Simulation summary

With r2SCAN with HSE06 band edges, we obtain for an arsenic-for-selenium substitution in rock-salt MgSe (No. 225) (in the growth environment that most promotes this defect) (remark: further charges may be stable) a defect formation energy of the +3 charge state for E_F at the valence band edge of 0.06 eV, a defect formation energy of the +2 charge state for E_F at the valence band edge of 0.42 eV, a defect formation energy of the +1 charge state for E_F at the valence band edge of 0.72 eV, a defect formation energy of the 0 charge state for E_F at the valence band edge of 1.19 eV and a defect formation energy of the -1 charge state for E_F at the valence band edge of 2.13 eV.
Calculations on a palladium vacancy in half-Heusler YPdBi (in the growth environment that most promotes this defect) with r2SCAN with HSE06 band edges yield a defect formation energy of the 0 charge state for E_F at the valence band edge of 0.46 eV.